Calculated properties

formula	symmetry	system	theory	remark	result
rhombohedral CaBi₂PdO₆	R3, no. 146	(101̄4) surface, O-terminated, with 2 O beneath, from the bulk band edges	HSE06	-	surface ionization potential (IP) 4.79 eV
SrCa3IrO6	C2	(11-1) surface, ending in Sr over CaO2, from the bulk band edges	r2SCAN	-	surface ionization potential (IP) 2.66 eV
trigonal Cs₃NaMo₂O₈	P3̄m1, no. 164	(011̄1) surface, terminated by half a plane of Cs, with O beneath, from the bulk band edges	r2SCAN	-	surface ionization potential (IP) 5.56 eV
tetragonal Cu₂InAlSe₄	I4̄, no. 82	(1 1 0) surface, CuInSe₂-terminated, with Se beneath, from the bulk band edges	r2SCAN	-	surface ionization potential (IP) 5.16 eV
tetragonal BaLa₂ZnO₅	I4/mcm, no. 140	(1 0 1) surface, terminated by half a plane of O, with La beneath, from the bulk band edges	r2SCAN	-	surface ionization potential (IP) 5.27 eV
MgCuInTe3	Cm	(010) surface, 8.9 Å film	r2SCAN	-	surface ionization potential (IP) 5.12 eV
MoSeS	P-3m1	(0001) surface, ending in S over Mo, from the bulk band edges	HSE06	-	surface ionization potential (IP) 5.80 eV
orthorhombic Al₂O₃	Pbcn, no. 60	(0 0 1) surface, terminated by half a plane of O, with O and Al beneath, from the bulk band edges	HSE06	-	surface ionization potential (IP) 9.21 eV
orthorhombic Ag(AsF₆)F	Pnma, no. 62	(0 0 1) surface, terminated by 2 F, with F, As (out of AsF₂), F, 2 F (out of AsF₂) and F beneath, from the bulk band edges	HSE06	The electron affinity lies outside the usual range, so it may be wrong	surface ionization potential (IP) 12.05 eV
tetragonal Li₂HgGeSe₄	I4̄2m, no. 121	(1 0 1) surface	r2SCAN	-	surface ionization potential (IP) 5.19 eV
tetragonal MgCd₂ZnSe₄	I4̄, no. 82	(1 0 2) surface, Se-terminated, with MgCd₂ZnSe₃ beneath, from the bulk band edges	HSE06	-	surface ionization potential (IP) 6.45 eV
BaGe2S5	Fd-3m	(100) surface, ending in S over 2 S (out of Ge2S2), half a plane of Ba, 2 Ge (out of Ge2S2) and 4 S, from the bulk band edges	HSE06	-	surface ionization potential (IP) 7.46 eV
USbAsO₆	-	ultrathin sheet, under an in-plane biaxial strain of +2%	HISS	doubtful	ionization potential (IP) 7.40 eV
ZnC4N6	Pnma	(001) surface, ending in N (out of C2N) over 2 C (out of C2N) and N, from the bulk band edges	HSE06	-	surface ionization potential (IP) 7.78 eV
monoclinic MgSbSe₂Br	C2/m, no. 12	(1 1 0) surface, 11.3 Å thick film	TASK	-	surface ionization potential (IP) 5.99 eV
half-Heusler TiNiSn	-	(1 0 0) surface, terminated by half a plane of Ni, with TiSn beneath, from the bulk band edges	HSE06	-	surface ionization potential (IP) 4.46 eV
orthorhombic La₂MgZnS₅	Cmc2₁, no. 36	(1 0 0) surface, La₂MgZnS₅-terminated, with La₂MgZnS₅ beneath, from the bulk band edges	r2SCAN	-	surface ionization potential (IP) 5.10 eV
KNaTeO3·3H2O	P31c	(10-10) surface, ending in 2 O over H, from the bulk band edges	HSE06	-	surface ionization potential (IP) 5.85 eV
rhombohedral Ag₂GaIO₆	R3̄, no. 148	(011̄2) surface	r2SCAN+rVV10	-	surface ionization potential (IP) 5.39 eV
trigonal Ba₃Zr₂TiO₉	P3̄m1, no. 164	(011̄1) surface, Ba₃O₃-terminated, with Zr₂TiO₆ beneath, from the bulk band edges	r2SCAN	-	surface ionization potential (IP) 3.69 eV
monoclinic Na₅GaGe₂	P2₁/m, no. 11	(0 0 1) surface, 8.1 Å thick film	HSE06	-	surface ionization potential (IP) 2.78 eV
AgBSe2	I-42d	(101) surface, ending in Ag over Se, from the bulk band edges	HSE06	-	surface ionization potential (IP) 5.23 eV
orthorhombic Sr₂Al₂O₅	Ima2, no. 46	(1 1 0) surface, terminated by half a plane of Al, with SrO beneath, from the bulk band edges	HSE06	-	surface ionization potential (IP) 4.60 eV
triclinic K₂S₂O₈	P1̄, no. 2	(1 0 0) surface, K-terminated, with O beneath, from the bulk band edges	HSE06	-	surface ionization potential (IP) 7.94 eV